Simulation summary

Task: estimate the vdW-DF-cx result for TaMn2 Laves phase.
Answer: unit cell volume 153.2 Å³ and number of formula units Z 4

Task: estimate the HSE06+D3 result for He (space group Im-3m) (remark: doubtful: two programs disagree under rVV10).
Answer: unit cell volume 25.77 Å³ and number of atoms in the cell 2

Task: estimate the HSE06 result for TaAl6 (space group C2/m).
Answer: cell volume V 231.5 Å³ and number of atoms in the cell 14

Q: What does r²SCAN give for Fe7O8 (space group R3m)?
A: The conventional cell volume (hexagonal axes) is 450.0 Å³ and the number of atoms in the cell is 45.

Q: What does MACE-MPA-0 (machine-learned potential) give for CrPd2Au6 (space group C2/m)?
A: The unit cell volume (18 atoms) is 308.6 Å³.

Q: What does r²SCAN give for AgCuCdSiTe4 (space group I-4)?
A: The volume of the conventional unit cell is 474.9 Å³ and the number of atoms in the cell is 16.

Task: estimate the r²SCAN result for Hf2SnB (space group P63/mmc).
Answer: volume of the unit cell (8 atoms) 149.0 Å³

Task: estimate the r2SCAN+rVV10 result for SrPb2O2I2 (space group C2/m).
Answer: unit-cell volume 394.4 Å³, number of atoms in the cell 14 and volume per atom 28.17 Å³